Task: estimate the DFT-r2SCAN result for the F 1s core level of Eu7Cl2F12 in P-6 (reference: LiF, in space group 225).
Answer: core-level shift excluding final-state screening 7.00 eV

Task: estimate the r²SCAN with HSE06 band edges result for N_O in alpha-Ti4Bi2O11 (Wyckoff position 8f (0.18, 0.26, 0.72), at the chemical potential limit most favorable to the defect).
Answer: E_f(q = +3, E_F = E_VBM) -1.12 eV, E_f(q = 0, E_F = E_VBM) 3.48 eV and E_f(q = -1, E_F = E_VBM) 4.66 eV

Q: What does DFT-r2SCAN give for intermetallic Y3Pd2Au in Cmmm?
A: The Y 4d electron count per atom (filled states) is 2.0, the occupied Y 4d band center relative to the Fermi level is -2.42 eV, the Pd 4d electron count per atom (filled states) is 9.3, the occupied Pd 4d band center relative to the Fermi level is -3.33 eV, the Au 5d electron count per atom (filled states) is 9.6 and the occupied Au 5d band center relative to the Fermi level is -5.24 eV.

Task: estimate the DFT-r2SCAN result for scandium bismuth phosphide (Sc7BiP5) in Cmcm.
Answer: ħω_p 2.19 eV, square root of the mean-square Fermi velocity 3.53 ×10⁵ m/s, ρ_0 × λ 38.3 ×10⁻¹⁶ Ω m², plasma frequency along the direction where it is lowest 1.14 eV, ω_p,max 2.71 eV and ρλ product along the best axis 25.1 ×10⁻¹⁶ Ω m²

Q: What does DFT-r2SCAN give for Gd2GeO5 in C2/c?
A: The electron density-of-states effective mass is 0.56 m_0, the N_c at 300 K is 1e+19 cm⁻³, the spacing of the two lowest conduction bands in the spin channel of the CBM is 0.32 eV, the hole effective mass is 4.3 m_0, the valence band DOS mass is 6.9 m_0 and the valence band effective density of states N_v at 300 K is 4.5e+20 cm⁻³.

Task: estimate the r²SCAN with HSE06 band edges result for Er_Na in Nd4Na5Si4O16F in I-4 (Wyckoff site 8g, x = 0.09, y = 0.39, z = 0.48).
Answer: unpaired electron count excluding 4f shells at charge +2 0.00, unpaired electron count excluding 4f shells at charge +1 1 and unpaired electron count excluding 4f shells at charge 0 0.00

Task: estimate the r²SCAN with HSE06 band edges result for Zr_Nd in PbFCl-type NdSF (growth conditions most conducive to defect formation) (remark: further charges may be stable).
Answer: E_f(q = +1, E_F = E_VBM) -0.89 eV and E_f(q = 0, E_F = E_VBM) 1.19 eV

Task: estimate the r²SCAN and HSE06 result for samarium manganese aluminum sulfide (Sm3MnAlS7) in P63.
Answer: low-frequency dielectric constant 16

Q: What does r²SCAN+rVV10 with HSE06 band edges give for body-centered tetragonal indium(101) on top of trigonal CuScS2(11-20), fit 2 (remark: this method failed a lab check: a barrier's change between two metals on one substrate)?
A: The electron injection barrier is 0.667 eV and the hole injection barrier is 1.18 eV.

Q: What does DFT-r2SCAN give for intermetallic Mg7Pd2Ag in P3m1?
A: The Pd 4d partial density of states at the Fermi level per eV per Pd atom is 0.094 and the Ag 4d partial density of states at the Fermi level per eV per Ag atom is 0.027.

Task: estimate the DFT-r2SCAN result for the (111) facet of copper manganese chromium selenide (CuMnCr4Se8) in F-43m (terminated by Cr over Cu and, on the other side, terminated by Mn over 4 Se).
Answer: γ_avg 0.69 J m⁻² and mean direction-averaged surface stress (tensile positive) 0.2 N/m

Task: estimate the DFT-r2SCAN result for neutral V_In in InZr2C MAX phase in P63/mmc (under indium-rich conditions).
Answer: energy of formation 2.8 eV

Q: What does r²SCAN+rVV10 give for intermetallic Pd2SnBi2 in C2/m?
A: The volumetric mass density is 11.03 g/cm3, the signed distance to the hull of all other phases (positive above) is 47 meV/atom, the E_coh is 3.79 eV atom⁻¹ and the N(E_F) is 0.41 per eV per atom.

Q: What does DFT-r2SCAN give for ordered Ba1.5Sr1.5Mg in Immm (remark: metallic, and in good metals electrons carry most of the heat)?
A: The B/G ratio is 1.48, the v_l is 2.84 km s⁻¹, the S-wave velocity V_S is 1.69 km s⁻¹, the v_m is 1.88 km s⁻¹, the Debye temp. is 151 K and the minimum phonon thermal conductivity is 0.25 W m-1 K-1.

Q: What does r²SCAN+rVV10 give for cesium chromium chloride (Cs2CrCl4) in I4/mmm?
A: The net magnetization is 0.6 μB per atom.

Q: What does PET-OMat-S (machine-learned potential) give for intermetallic Co5Ga6 in Immm (under uniaxial strain of -1% in the [100] direction)?
A: The strain energy is 0.791 meV/atom and the uniaxial stress (+ tensile, − compressive) is -1.992 GPa.

Task: estimate the vdW-DF-C09 result for hafnium titanium vanadium sulfide (HfTiVS6) in P3m1 (in the HfTiVSe6 lattice).
Answer: electronic DOS in a window of about ±0.2 eV centered on the Fermi energy 0.341 states/eV per atom, spin polarization P close to the Fermi level 83.98 % and largest on-site spin moment 1.169 μB

Q: What does DFT-r2SCAN give for lanthanum iron silicide (LaFe3Si2) in P63/mmc?
A: The electric field gradient V_zz at La is -5.78 ×10²¹ V/m², the asymmetry parameter η of the La EFG tensor is 0.00, the La NQCC (absolute value) is 28.8 MHz, the La NQR frequency ν_NQR (highest line) is 6.17 MHz and the electric field gradient V_zz at Si is 0.02 ×10²¹ V/m².

Task: estimate the r²SCAN with spin–orbit coupling result for bismuth manganese selenide (BiMn2Se4) in Cmcm.
Answer: spin-only saturation magnetization μ₀M_s 0.66 T

Task: estimate the DFT-r2SCAN result for CdSnGeZnO4 in Pm (strained +3% in shear between [010] and [001]).
Answer: softest optical mode frequency at q = 0 (negative if unstable) 54.92 cm-1, mean high-frequency relative permittivity 7.587 and mean long-wavelength refractive index 2.755

Q: What does DFT-r2SCAN give for intermetallic Ba3SrCa2 in P4/mmm?
A: The elastic tensor component C11 is 11.8 GPa, the elastic tensor component C12 is 10.0 GPa, the elastic tensor component C13 is 9.6 GPa, the elastic tensor component C33 is 11.2 GPa, the elastic tensor component C44 is 8.7 GPa and the elastic tensor component C66 is 10.7 GPa.

Q: What does r²SCAN+rVV10 give for In2BaSe2S2 in Cccm (temperature: 300 K)?
A: The cubic-to-harmonic force ratio in percent at classical thermal displacements is 20, the four-phonon percentage of the total scattering rate of heat-carrying phonons is 9 and the tunnelling contribution as a percentage of thermal conductivity is 4.

Task: estimate the r²SCAN+rVV10 result for MgHgBr2 in R-3m.
Answer: m_h* (ab plane) 0.58 m_0

Q: What does DFT-PBEsol give for ordered AlP0.4As0.6 in R3m?
A: The electron effective mass is 0.31 m_0.